DFT results

[r2SCAN+rVV10] IrF3 (11-20) with an IrO2 (101) overlayer: shortest distance across the interface = 1.99 Å
[N12] tetragonal In8Mg in I4/mmm (remark: doubtful): density of states N(E) averaged over approximately E_F ± 0.2 eV = 0.410 states/eV per atom
[r2SCAN+rVV10] FeNbSe3 in P21/m: max. atomic-sphere spin moment m_s = 2.81 Bohr magnetons
[DFT-r2SCAN] monoclinic PuLiClF4 in C2/m: formation energy from the elements = -3.37 eV/atom